HgN2Ti3 (P6_3/mmc) by DFT-r2SCAN → magnetic moment 0.00 μB/formula unit
AuGaLa (Imm2) by DFT-r2SCAN → magnetic moment 0.00 μB per formula unit
Ba3Fe2S9Sr (P3m1) by TM (remark: not the ground state) → magnetic moment 0.08 μB/formula unit
Al3Ba2FeO8 (P3) by DFT-PBEsol → magnetic moment 5.00 μB/formula unit
CoHfLu2O6 (P2_1/c) by r²SCAN+U (remark: the magnetic order is undecided) → magnetic moment per formula unit 3.0 μB
Ti3MoIr (Cmcm) by DFT-PBEsol → net moment 0.00 μB/formula unit
F6MnNi2 (P4_2/mnm) by r²SCAN+U → magnetic moment 0.00 μB per formula unit
O6OsTlU (Imma) by DFT-r2SCAN → magnetic moment 0.00 μB/formula unit
PtSeS (P3m1) by r²SCAN+D4 → total magnetization per formula unit 0.00 μ_B
K2NiO3 (Pnma) by r²SCAN+U → magnetic moment 0.00 μB per formula unit
Ba2Mg15Al2 (C2/m) by r²SCAN+rVV10 → net magnetic moment 0.00 μB/formula unit
AuNi4Zr (F-43m) by DFT-r2SCAN → net magnetisation 0.62 μB per formula unit
C2Er4O (R-3m) by DFT-r2SCAN (remark: 4f moments left out) → magnetic moment 0.00 μB/formula unit
AuMnNbSiSn (Cm) by DFT-r2SCAN (remark: the magnetic order is undecided) → total spin moment 4.13 μB per formula unit
B4Co6HfSc (Pmmm) by DFT-r2SCAN (remark: the magnetic order is undecided) → total magnetic moment 0.17 μB/formula unit
Li3MgO16V8 (Cm) by PBE+U (remark: another spin order may be lower) → total magnetization per formula unit 12.99 μ_B
Cr3Ir2PdZr6 (Cmmm) by DFT-PBEsol (remark: another spin order may be lower) → net moment per formula unit 2.13 μB
BaZn5 (Cmcm) by r²SCAN+rVV10 → magnetic moment 0.00 μB/formula unit
SrThSb (I4/mmm) by r²SCAN+rVV10 → total magnetization per formula unit 0.00 μ_B
Be2GeO4 (R-3) by DFT-r2SCAN → magnetic moment 0.00 μB per formula unit
ScGa3Al2 (P4mm) by DFT-r2SCAN → magnetic moment per formula unit 0.00 μB
CoW4 (I4/m) by DFT-PBEsol (remark: another spin order may be lower) → total spin moment 1.64 μB/formula unit
PrS3Sm (R-3) by r²SCAN+rVV10 (remark: 4f moments left out) → net moment per formula unit 0.00 μB
F4LiMo (Cmmm) by r²SCAN+U (remark: the magnetic order is undecided) → total magnetic moment 3.0 μB/formula unit